Simulation summary

r2SCAN-L gives Sc3Pt2Ag3 (P-62m) a density of electronic states g(E) within roughly 0.4 eV on either side of the Fermi level of 0.596 states/eV per atom.
DFT (r2SCAN) gives Ag8In3Sn (R3m) a density of electronic states g(E) within roughly 0.4 eV on either side of the Fermi level of 0.326 states/eV per atom.
BLYP gives neutral O in an interstitial position in Ba4Sn2Bi5 (P-1) (calculated in a cell of 33 atoms) a density of electronic states g(E) within roughly 0.4 eV on either side of the Fermi level of 0.460 states/eV per atom.
DFT-LDA gives FeIr3 (P4/mmm) (+2.25% biaxial strain parallel to (001), zero out-of-plane strain) a density of electronic states g(E) within roughly 0.4 eV on either side of the Fermi level of 1.188 states/eV per atom and a largest local spin magnetic moment μ_spin of 2.150 Bohr magnetons.